Computed values

formula & symmetry & method & remark & result & expt. \\
\hline
titanium iridium nickel germanide TiIrNi$_2$Ge$_2$ & P4mm & GGA-PBEsol & - & density 10.43 g/cm³; mean distance to the nearest neighbour 2.397 Å; lattice constant a 3.610 Å; lattice constant c 6.141 Å; mean distance from the Ir site to its 9 nearest neighbours 2.699 Å & - \\
SmTaO4 & C2/c & HSE & - & density 8.52 g/cm³; energy above competing phases 6 meV/atom & density 8.55 g/cm³ (X-ray diffraction) \\
scheelite-type holmium(III) arsenate & - & r2SCAN+rVV10 & - & density 7.41 g/cm³; energy above competing phases -312 meV/atom & - \\
amorphous (SiO$_2$)$_{0.667}$(B$_2$O$_3$)$_{0.13}$(TiO$_2$)$_{0.203}$ & - & r2SCAN+rVV10 & a learned potential made the glass & density 2.27 g/cm³ & - \\
amorphous Ge$_{19}$As$_{27}$Te$_{40}$Se$_{14}$ (at.%) & - & r2SCAN+rVV10 & a learned potential made the glass & density 5.02 g/cm³ & - \\
scandium zirconium nitride Sc$_2$Zr$_3$N$_4$ & C2/m & r²SCAN & - & density 5.85 g/cm³; energy above competing phases 48 meV/atom; cohesive energy 6.76 eV/atom; states at Fermi level 0.27 per eV per atom & - \\
amorphous (SiO$_2$)$_{0.565}$(MgO)$_{0.305}$(Al$_2$O$_3$)$_{0.13}$ & - & r2SCAN+rVV10 & a learned potential made the glass & density 2.69 g/cm³ & - \\
ordered Ba$_{0.5}$Ca$_{0.5}$N$_2$ & C2/m & DFT-LDA & - & density 4.52 g/cm³; energy above competing phases 48 meV/atom; states at Fermi level 0.48 per eV per atom & - \\
Co$_2$MnO$_5$(OH) & Pmn2$_1$ & r²SCAN & - & density 5.59 g/cm³; energy above competing phases 20 meV/atom; cohesive energy 4.62 eV/atom & - \\
yttrium platinum germanide YPt$_2$Ge & Pnma & r²SCAN & - & density 12.56 g/cm³; energy above competing phases -18 meV/atom; cohesive energy 5.93 eV/atom; states at Fermi level 0.32 per eV per atom & - \\
amorphous Ta42Si31Al27 oxide & - & a learned potential & - & density 4.421 g/cm³; number density 65.366 atoms/nm³; mean coordination of the cations 4.550 & - \\
barium platinum tungsten oxide Ba$_{16}$PtW$_7$O$_{40}$ & Cm & HSE & - & density 7.30 g/cm³ & - \\
trigonal GST225 & - & r2SCAN+rVV10 & - & density 6.27 g/cm³; energy above competing phases 29 meV/atom; cohesive energy 2.99 eV/atom; states at Fermi level 0.06 per eV per atom & density 6.35 g/cm³ (trigonal, single crystal, X-ray density) \\
amorphous (HfO$_2$)$_{0.611}$(Nb$_2$O$_5$)$_{0.168}$(SiO$_2$)$_{0.192}$(Al$_2$O$_3$)$_{0.03}$ & - & r2SCAN+rVV10 & a learned potential made the glass & density 6.374 g/cm³; Young's modulus 105.160 GPa; mean coordination of the cations 5.638; mean bond length 1.999 Å; formation energy -3.298 eV/atom & - \\
Cs2GeCl3Br & I4mm & r²SCAN & - & density 3.524 g/cm³; mean distance to the nearest neighbour 2.935 Å; lattice constant a 5.288 Å; lattice constant c 17.68 Å; mean distance from the Ge site to its 6 nearest neighbours 2.681 Å & - \\
Ba$_3$S$_4$I$_2$ & C2/m & r2SCAN+rVV10 & - & density 4.10 g/cm³; energy above competing phases 78 meV/atom; cohesive energy 4.21 eV/atom & - \\